Calculations on Mg3 Ni2 Pd1 (No. 123) with r2SCAN meta-GGA yield a distance to the convex hull of 54 meV atom⁻¹, a cohesive energy per atom of 3.38 eV atom⁻¹, a N(EF) of 0.31 per eV per atom, a bare linear specific-heat coefficient γb of 4.44 mJ/(mol K²) and a density of 5.70 g/cm^3.
Calculations on Nb3 Se8 W1 (No. 8) with r2SCAN+rVV10 yield a distance to the convex hull of 12 meV atom⁻¹, a cohesive energy per atom of 5.09 eV atom⁻¹, a N(EF) of 0.15 per eV per atom, a bare linear specific-heat coefficient γb of 4.3 mJ/(mol K²), a density of 6.93 g/cm^3 and a formation energy per atom including spin-orbit coupling of -0.893 eV atom⁻¹.
With r2SCAN meta-GGA, we obtain for Al7 Pd2 Sc3 (No. 166) a distance to the convex hull of 25 meV atom⁻¹, a cohesive energy per atom of 4.46 eV atom⁻¹, a N(EF) of 0.47 per eV per atom, a bare linear specific-heat coefficient γb of 13.2 mJ/(mol K²) and a density of 4.30 g/cm^3.
With r2SCAN meta-GGA, we obtain for Ce3 In1 Pt3 Sn2 (No. 38) a distance to the convex hull of 0.0 meV atom⁻¹, a cohesive energy per atom of 5.32 eV atom⁻¹, a N(EF) of 0.79 per eV per atom, a bare linear specific-heat coefficient γb of 16.74 mJ/(mol K²), a density of 10.83 g/cm^3 and a formation energy per atom including spin-orbit coupling of -1.097 eV atom⁻¹.
Calculations on Cr1 Fe1 Sb4 (No. 10) with r2SCAN meta-GGA yield a distance to the convex hull of 70 meV atom⁻¹, a cohesive energy per atom of 3.03 eV atom⁻¹, a N(EF) of 0.53 per eV per atom, a bare linear specific-heat coefficient γb of 7.50 mJ/(mol K²), a density of 7.48 g/cm^3 and a formation energy per atom including spin-orbit coupling of 0.022 eV atom⁻¹.
Calculations on Mg2 Nb3 O8 (No. 12) with PBEsol+DMFT yield a linear specific heat coefficient γ of 15.86 mJ/(mol K²).
Calculations on Cr5 O8 (No. 12) with r2SCAN+U yield a distance to the convex hull of 80 meV atom⁻¹, a N(EF) of 0.42 per eV per atom, a bare linear specific-heat coefficient γb of 13.0 mJ/(mol K²) and a density of 5.04 g/cm^3.
With PBEsol+DMFT, we obtain for a (100) slab of Co5 Cr1 (about 7 Å thick ({110} on the underlying cubic axes)) a linear specific heat coefficient γ of 67.56 mJ/(mol K²).
Calculations on half-Heusler LuAuPb with r2SCAN meta-GGA yield a distance to the convex hull of 0.0 meV atom⁻¹, a cohesive energy per atom of 4.24 eV atom⁻¹, a N(EF) of 0.05 per eV per atom, a bare linear specific-heat coefficient γb of 0.39 mJ/(mol K²), a density of 12.74 g/cm^3 and a formation energy per atom including spin-orbit coupling of -0.739 eV atom⁻¹.
With r2SCAN meta-GGA, we obtain for Ba3 In1 O9 Zr2 (No. 164) a distance to the convex hull of 45 meV atom⁻¹, a cohesive energy per atom of 6.10 eV atom⁻¹, a N(EF) of 0.49 per eV per atom, a bare linear specific-heat coefficient γb of 17.1 mJ/(mol K²) and a density of 6.27 g/cm^3.
With r2SCAN+rVV10, we obtain for amorphous B54Si46 oxynitride with 25% N (remark: a learned potential made the glass) a vibrational contribution to the entropy at 300 K of 1.48 k_B per atom and a ZPVE of 120 meV atom⁻¹.
Calculations on SrMg2O3 (Immm) with r2SCAN meta-GGA yield a wavenumber of the lowest-lying optical phonon at the Brillouin zone centre (negative if imaginary) of 115.5 1/cm, an average linear thermal expansion coefficient at 300 K of 11.11 ppm/K, a heat-capacity-weighted average of the mode Grüneisen parameters at 300 K of 1.564, an isobaric heat capacity Cp at T = 300 K of 118.50 J/(mol K) and an entropy at 298.15 K of 110.40 J/(mol K).